{"formula": "Cd2Zn4STeSe4", "sg": "Cm", "xc": "HSE06", "volume of the unit cell (Z = 2) [Å³]": 610.0, "volume per atom [Å³]": 25.41}
{"formula": "ZnGeH6", "sg": "R-3", "xc": "r²SCAN+D3(BJ)", "volume of the unit cell (hexagonal axes) [Å³]": 240.1, "number of formula units Z": 3}
{"formula": "Li13Ti15C135", "sg": "Cmmm", "xc": "r2SCAN", "volume of the unit cell (326 atoms) [Å³]": 3068}
{"formula": "BeMn2GeO4", "sg": "C2221", "xc": "PBE+U", "volume of the unit cell [Å³]": 419.2, "number of formula units Z": 4}